Computed values

We ran PBEsol on spinel mercury chromium sulfide and found that its volume of the unit cell (56 atoms) is 1051 Å³. We ran PET-OMAD-S (machine-learned potential) on ScAuZnIn [F-43m, No. 216] and found that its volume of the unit cell (Z = 4) is 290.3 Å³ and its volume per atom is 18.14 Å³. When Zr$_{3}$TaC [Pm-3m, No. 221] is calculated with r2SCAN, the volume of the unit cell is 94.39 Å³, the number of formula units Z is 1 and the volume per atom is 18.88 Å³. When Nb$_{4}$V$_{2}$Mo$_{3}$ [P-3m1, No. 164] is calculated with r2SCAN, the volume of the unit cell (9 atoms) is 145.1 Å³. We ran MACE-MPA-0 (machine-learned potential) on Rh3GaC [Pm-3m] and found that its volume of the unit cell (Z = 1) is 64.79 Å³. We ran PET-OMat-S (machine-learned potential) on Co$_{4}$GeSi$_{3}$ [R3, No. 146] and found that its volume of the unit cell (hexagonal axes, 24 atoms) is 270.1 Å³ and its volume per atom is 11.26 Å³. When iron(III) tantalate [C2/m, No. 12] is calculated with PBEsol, the volume of the unit cell is 306.7 Å³ and the number of formula units Z is 4. When LiCdSb [F-43m, No. 216] is calculated with MS0, the volume of the unit cell (12 atoms) is 290.4 Å³ and the volume per atom is 24.20 Å³.